Simulation summary

Compound	Symmetry	Theory	Result
ZnInON	Pca21	r2SCAN	c-axis hole mass m_h,c 1.5 m_e; hole effective mass along the a axis 1.8 m_e; hole effective mass along the b axis 5.2 m_e
MgIn2Se4	P-42m	r2SCAN+rVV10	effective mass of holes in the a–b plane 0.94 m_e; c-axis hole mass m_h,c 1.2 m_e
TlPbAs3S6	Fdd2	r2SCAN	c-axis hole mass m_h,c 3.7 m_e; hole effective mass along the a axis 4.5 m_e; hole effective mass along the b axis 4.7 m_e
C8H16Cl2N2OPtS	P-1	r2SCAN+rVV10	hole effective mass at 9° from the a axis 4.7 m_e; m_h* at 8° from [01−1] 16 m_e
TlAuUS3	Cmcm	r2SCAN+rVV10	c-axis hole mass m_h,c 5.7 m_e; hole effective mass along the b axis 6.0 m_e; hole effective mass along the a axis 6.3 m_e
BaPbSn	P3m1	r2SCAN	effective mass of holes in the a–b plane 0.087 m_e; c-axis hole mass m_h,c 0.18 m_e
C8H18Cu3N12O6S2	P-1	r2SCAN+rVV10	hole eff. mass (15° from bc-plane normal) 4.2 m_e; m_h* at 20° from [01−1] 11 m_e; m_h* at 19° from [011] 23 m_e
C16H10ClCuN5O	P-1	r2SCAN+rVV10	hole effective mass along the b axis 20 m_e
AgSbOS	P21	r2SCAN	hole effective mass along the a axis 0.41 m_e; hole effective mass along the b axis 0.45 m_e
Ba2GdMoO6	C2/m	r2SCAN+U	effective hole mass along a direction tilted 15° from the normal to the a–b plane 1.7 m_e; hole effective mass at 15° from the a axis 15 m_e; hole effective mass along the b axis 16 m_e
BiGaTe	Cm	r2SCAN+rVV10	m_h* at 18° from [10−1] 0.18 m_e; hole effective mass along the b axis 0.42 m_e; m_h* at 14° from [101] 0.69 m_e
Hg3PuSe2Cl6	C2/m	r2SCAN+rVV10	hole eff. mass (15° from bc-plane normal) 0.98 m_e; hole effective mass along the b axis 2.9 m_e; effective mass of holes at 15° to the c-axis 3.3 m_e
LaY(PO4)2	P-3m1	r2SCAN	effective mass of holes in the a–b plane 1.9 m_e; c-axis hole mass m_h,c 22 m_e
In2WO6	P212121	r2SCAN	hole effective mass along the a axis 4.4 m_e; c-axis hole mass m_h,c 6.7 m_e; hole effective mass along the b axis 7.5 m_e
NdBrCl2	P21/m	r2SCAN+rVV10	hole eff. mass (15° from bc-plane normal) 1.9 m_e; hole effective mass along the b axis 3.0 m_e; effective mass of holes at 15° to the c-axis 14 m_e
BaNiRu2O8	C2/m	r2SCAN+U	hole effective mass along the b axis 2.7 m_e; hole effective mass along the a axis 14 m_e